DFT results

Sr2RbAs5 (space group Cmc21), H_i defect
functional: r²SCAN+rVV10, against HSE06's band edges
defect's deepest level, from the nearer band edge: 0.38 eV
defect's donor level, below the conduction-band bottom: 0.66 eV
defect's acceptor level, above the valence-band top: 0.38 eV
formation energy of interstitial H⁺ at the valence-band top: 1.01 eV

Ga5In3O12 (space group Ia-3d), Ni_i defect
functional: r²SCAN, against HSE06's band edges
defect's deepest level, from the nearer band edge: 1.23 eV

Cd3Se2S (space group Cc), Ag_i defect
functional: a hydrogen-like model (on r²SCAN+rVV10's band mass)
remark: a hydrogen-like estimate
defect's deepest level, from the nearer band edge: 0.02 eV